Simulation summary

ScAuIn(10-10) surface in P-62m, #189, 4.4 Å thick by r²SCAN -> work function φ 4.05 eV
BaCdOPo in P63mc, +1.5% biaxial strain in the (10-10) plane by r2SCAN+D3(BJ)-ATM (remark: doubtful) -> relative permittivity εr (electronic contribution, averaged over directions) 6.436, directionally averaged long-wavelength refractive index 2.537
Sc3TiIn4 in P4/mmm, #123 by r²SCAN -> interband imaginary permittivity ε″ at 0.5 eV 41, interband imaginary permittivity ε″ at 0.75 eV 31, interband imaginary permittivity ε″ at 1 eV 23, interband imaginary permittivity ε″ at 1.25 eV 17, interband imaginary permittivity ε″ at 1.5 eV 16, interband imaginary permittivity ε″ at 2 eV 16
glassy Si0.75N0.25 (2.448 g/cm3) by r²SCAN (remark: a learned potential made the glass) -> static dielectric constant 13.182
Si3B4 in P-1, #2 by r²SCAN -> mass density 2.32 g cm⁻³, decomposition energy ΔEd (compound minus competing phases) 77 meV atom⁻¹, cohesive energy Ec 5.49 eV atom⁻¹, density of states at the Fermi energy 0.22 per eV per atom
Cs2TiBr4Cl2 in C2/m, #12 by r2SCAN+rVV10 -> EFG tensor eigenvalue Vzz for Cl 8.27 ×10²¹ V/m², EFG asymmetry parameter η at the Cl site 0.14, Cl NQCC (absolute value) 16.3 MHz, highest Cl NQR frequency 8.19 MHz
cubic RuAl (100)/tetragonal AlGaAs2 (100) [zincblende (110)] interface by r2SCAN+rVV10 -> shortest film–substrate distance 2.40 Å, potential step due to the interface dipole -0.07 eV
Ba5Ru2O9Br2 in P6_3/mmc, #194, 600 K by r²SCAN -> third-order force as a percentage of the second-order force for classical thermal displacements 24, percentage contribution of four-phonon processes to the scattering of heat-carrying phonons 18, coherences' conductivity κC as a percentage of total lattice thermal conductivity 34
In2AlPSbAs in Pm, #6 by BEEF-vdW (remark: doubtful: it includes the strain energy of another functional's geometry) -> enthalpy of formation -0.20 eV atom⁻¹
YRh3P2 in C2/m, #12 by r²SCAN -> interband imaginary permittivity ε″ at 3 eV 13, interband imaginary permittivity ε″ at 5 eV 8.4
Co8Ir in I4/mmm, #139 by r²SCAN -> 1D u_rms(Co) at 298 K 0.067 Å, 1D u_rms(Ir) at 298 K 0.060 Å
Y2TeSe2(103) surface in Immm, #71 by r2SCAN+rVV10 -> γ_surf 0.59 J m-2